First-principles data

[PET-OMAD-S (machine-learned potential)] TiPdSi (Pnma): unit-cell volume = 173.5 Å³, number of atoms in the cell = 12, volume per atom = 14.46 Å³
[DFT-HSE06] Sr15CaSn16O48 (I-42m): volume of the unit cell = 2104 Å³, number of formula units Z = 2
[DFT-PBE] P2O3 (P21/m): cell volume (20 atoms) = 427.0 Å³
[r2SCAN+U] VWO₄ (P-1): cell volume V (12 atoms) = 130.4 Å³, volume per atom = 10.87 Å³
[PET-OMAD-S (machine-learned potential)] pyrite-type OsSe₂: unit cell volume (Z = 4) = 209.0 Å³
[DFT-r2SCAN] PbIr₂O₆ (P-31m): unit-cell volume (Z = 1) = 121.8 Å³
[r2SCAN+rVV10] Mg₃NTe₂ (P4/nmm): volume of the conventional unit cell = 1555 Å³, number of atoms in the cell = 72
[DFT-r2SCAN] ferruccite (NaBF4) (Cmcm): unit cell volume = 278.6 Å³, number of formula units Z = 4